First-principles data

Compound  Symmetry  Case  Method  Remark  Specific surface energy [J/m^2]
V-phase AlSc2Si2  -  (210) slab  r2SCAN meta-GGA  -  1.43
rhombohedral Co3HfMnSc  R3m, #160  (11-23) slab  r2SCAN+rVV10  -  2.46
Sr5CaCu12Si6Se24  C2  (130) surface  r2SCAN meta-GGA  perhaps lowered by a distortion  0.39
tetragonal B2Ce3N3Ni2  I4/mmm, #139  (101) slab, terminated by half a plane of N, with Ce and Ni beneath  r2SCAN meta-GGA  -  1.89
LaTe5  Cmcm  (041) surface  r2SCAN+D4  -  0.18
tetragonal NiO3PScSr2  P4/nmm, #129  (001) slab, O-terminated, with Sr beneath  r2SCAN meta-GGA  -  0.91
trigonal C2PtRb2  P-3m1, #164  (11-20) slab  r2SCAN meta-GGA  -  0.37
orthorhombic Ni3S8Ta2  Pbam, #55  (010) slab, S-terminated, with Ni and S beneath  r2SCAN meta-GGA  -  0.28
triclinic Cu2GeS2Te2Zn  P1, #1  (11-2) slab  r2SCAN+rVV10  may be polar  0.59
Cr3SiB4  Pmmm  (111) surface  r2SCAN meta-GGA  -  1.95
ZrSiO4  I41/amd  (310) surface  r2SCAN meta-GGA  -  1.30
Ag3ZnIn  P-1  (113) surface  r2SCAN meta-GGA  perhaps lowered by a distortion  0.76
orthorhombic CdCl3K  Pnma, #62  (001) slab, Cl-terminated, with Cd beneath  r2SCAN+rVV10  -  0.44
antiperovskite Sr3PbO  Pm-3m  (110) surface, ending in half a plane of Sr over SrPbO  r2SCAN+rVV10  -  0.83
orthorhombic MnSi2Sm  Cmcm, #63  (010) slab, Si-terminated, with Sm beneath  r2SCAN meta-GGA  -  1.47
tri-alpha-PbO2-type O6Ta2Zn  -  (010) slab  r2SCAN meta-GGA  -  1.28